[r2SCAN+rVV10] rock salt ScBi: convex hull distance ΔE_hull = 6 meV per atom, cohesive energy per atom = 4.24 eV per atom, total density of states (TDOS) at EF = 0.16 per eV per atom, bare Sommerfeld coefficient = 0.74 mJ/(mol K²), crystal density = 7.88 g cm⁻³, ΔEf with SOC = -0.841 eV per atom
[r2SCAN] Sc₃ZrZn₄ (P4/mmm): convex hull distance ΔE_hull = 5 meV per atom, cohesive energy per atom = 3.34 eV per atom, total density of states (TDOS) at EF = 0.71 per eV per atom, bare Sommerfeld coefficient = 13.36 mJ/(mol K²), crystal density = 5.49 g cm⁻³
[r2SCAN] TiTa₂Sb (P4₂/mmc): convex hull distance ΔE_hull = 92 meV per atom, cohesive energy per atom = 6.01 eV per atom, total density of states (TDOS) at EF = 1.03 per eV per atom, bare Sommerfeld coefficient = 9.76 mJ/(mol K²), crystal density = 12.19 g cm⁻³, ΔEf with SOC = -0.225 eV per atom
[r2SCAN] La₃Pt₄Si₄ (Immm): convex hull distance ΔE_hull = 21 meV per atom, cohesive energy per atom = 6.03 eV per atom, total density of states (TDOS) at EF = 0.59 per eV per atom, bare Sommerfeld coefficient = 15.3 mJ/(mol K²), crystal density = 9.68 g cm⁻³, ΔEf with SOC = -1.189 eV per atom
[r2SCAN] MnPd₈Ga₂ (C2/m): convex hull distance ΔE_hull = 34 meV per atom, cohesive energy per atom = 4.25 eV per atom, total density of states (TDOS) at EF = 0.39 per eV per atom, bare Sommerfeld coefficient = 10.1 mJ/(mol K²), crystal density = 10.67 g cm⁻³
[r2SCAN] ScCrSi (Pnma): convex hull distance ΔE_hull = 20 meV per atom, cohesive energy per atom = 4.63 eV per atom, total density of states (TDOS) at EF = 0.33 per eV per atom, bare Sommerfeld coefficient = 2.34 mJ/(mol K²), crystal density = 4.07 g cm⁻³
[r2SCAN] Hf₂C (Pnma): convex hull distance ΔE_hull = 57 meV per atom, cohesive energy per atom = 7.50 eV per atom, total density of states (TDOS) at EF = 0.54 per eV per atom, bare Sommerfeld coefficient = 3.84 mJ/(mol K²), crystal density = 12.44 g cm⁻³, ΔEf with SOC = -0.720 eV per atom
[r2SCAN+rVV10] Ba₂MgPd₂ (R3̄m): convex hull distance ΔE_hull = 49 meV per atom, cohesive energy per atom = 3.51 eV per atom, total density of states (TDOS) at EF = 0.47 per eV per atom, bare Sommerfeld coefficient = 5.50 mJ/(mol K²), crystal density = 4.86 g cm⁻³
[r2SCAN] Nb₁₂Bi₃Sb (Pmmm): convex hull distance ΔE_hull = 1 meV per atom, cohesive energy per atom = 5.54 eV per atom, total density of states (TDOS) at EF = 0.32 per eV per atom, bare Sommerfeld coefficient = 12.0 mJ/(mol K²), crystal density = 10.19 g cm⁻³, ΔEf with SOC = -0.097 eV per atom
[r2SCAN] Sc₂HfAgN (P4/mmm): convex hull distance ΔE_hull = 68 meV per atom, cohesive energy per atom = 5.34 eV per atom, total density of states (TDOS) at EF = 0.70 per eV per atom, bare Sommerfeld coefficient = 8.20 mJ/(mol K²), crystal density = 7.58 g cm⁻³, ΔEf with SOC = -0.926 eV per atom
[r2SCAN] Nd5Ru19P12 (P-62m): convex hull distance ΔE_hull = 0.0 meV per atom, total density of states (TDOS) at EF = 0.45 per eV per atom, bare Sommerfeld coefficient = 37.8 mJ/(mol K²), crystal density = 9.16 g cm⁻³
[r2SCAN] Zr₃PtCu₂Al₃ (P6̄2m): convex hull distance ΔE_hull = 0.0 meV per atom, cohesive energy per atom = 5.30 eV per atom, total density of states (TDOS) at EF = 0.43 per eV per atom, bare Sommerfeld coefficient = 9.00 mJ/(mol K²), crystal density = 7.37 g cm⁻³, ΔEf with SOC = -0.713 eV per atom
[r2SCAN] InGa4Bi (P6/mmm): convex hull distance ΔE_hull = 168 meV per atom, cohesive energy per atom = 2.53 eV per atom, total density of states (TDOS) at EF = 0.41 per eV per atom, bare Sommerfeld coefficient = 5.76 mJ/(mol K²), crystal density = 7.23 g cm⁻³, ΔEf with SOC = 0.133 eV per atom
[r2SCAN+rVV10] IrBrCl₃ (Cc): convex hull distance ΔE_hull = 57 meV per atom, cohesive energy per atom = 3.16 eV per atom, total density of states (TDOS) at EF = 0.31 per eV per atom, bare Sommerfeld coefficient = 3.60 mJ/(mol K²), crystal density = 5.29 g cm⁻³, ΔEf with SOC = -0.577 eV per atom
[r2SCAN] Ag₇Zn₂Ga₃ (P2/m): convex hull distance ΔE_hull = 92 meV per atom, cohesive energy per atom = 2.57 eV per atom, total density of states (TDOS) at EF = 0.27 per eV per atom, bare Sommerfeld coefficient = 7.7 mJ/(mol K²), crystal density = 8.97 g cm⁻³
[r2SCAN] MoMnFe (Imma): convex hull distance ΔE_hull = 172 meV per atom, cohesive energy per atom = 4.34 eV per atom, total density of states (TDOS) at EF = 0.89 per eV per atom, bare Sommerfeld coefficient = 6.27 mJ/(mol K²), crystal density = 8.96 g cm⁻³
[r2SCAN] Ba₃Ca₂Mg₇ (R3̄m): convex hull distance ΔE_hull = 53 meV per atom, cohesive energy per atom = 1.90 eV per atom, total density of states (TDOS) at EF = 0.99 per eV per atom, bare Sommerfeld coefficient = 28.1 mJ/(mol K²), crystal density = 2.60 g cm⁻³
[r2SCAN] Sr3La (P63/mmc): convex hull distance ΔE_hull = 103 meV per atom, cohesive energy per atom = 2.23 eV per atom, total density of states (TDOS) at EF = 1.41 per eV per atom, bare Sommerfeld coefficient = 13.28 mJ/(mol K²), crystal density = 3.28 g cm⁻³
[r2SCAN] Ti₆Zn₅Al (Cmmm): convex hull distance ΔE_hull = 50 meV per atom, cohesive energy per atom = 3.50 eV per atom, total density of states (TDOS) at EF = 0.61 per eV per atom, bare Sommerfeld coefficient = 17.4 mJ/(mol K²), crystal density = 5.77 g cm⁻³
[r2SCAN] MoP₄ (C2/c): convex hull distance ΔE_hull = 0.0 meV per atom, cohesive energy per atom = 4.23 eV per atom, total density of states (TDOS) at EF = 0.06 per eV per atom, bare Sommerfeld coefficient = 0.70 mJ/(mol K²), crystal density = 4.48 g cm⁻³
[r2SCAN] FeCoNi₂ (Cmmm): convex hull distance ΔE_hull = 46 meV per atom, cohesive energy per atom = 4.75 eV per atom, total density of states (TDOS) at EF = 0.65 per eV per atom, bare Sommerfeld coefficient = 6.12 mJ/(mol K²), crystal density = 8.84 g cm⁻³
[r2SCAN] Fe₂Ga₉ (P2₁/c): convex hull distance ΔE_hull = 72 meV per atom, cohesive energy per atom = 3.17 eV per atom, total density of states (TDOS) at EF = 0.29 per eV per atom, bare Sommerfeld coefficient = 7.6 mJ/(mol K²), crystal density = 7.09 g cm⁻³
[r2SCAN] Fe3C-type Pt₃Si: convex hull distance ΔE_hull = 45 meV per atom, cohesive energy per atom = 5.96 eV per atom, total density of states (TDOS) at EF = 0.23 per eV per atom, bare Sommerfeld coefficient = 2.16 mJ/(mol K²), crystal density = 17.16 g cm⁻³, ΔEf with SOC = -0.490 eV per atom [observed: density = 17.19 g/cm³ (β, CFe3 type); Pt3Si (phase not stated): formation enthalpy = -211 kJ/mol (298 K)]
[r2SCAN] YMg2Al9 (R-3m): convex hull distance ΔE_hull = 42 meV per atom, cohesive energy per atom = 3.44 eV per atom, total density of states (TDOS) at EF = 0.44 per eV per atom, bare Sommerfeld coefficient = 12.4 mJ/(mol K²), crystal density = 2.83 g cm⁻³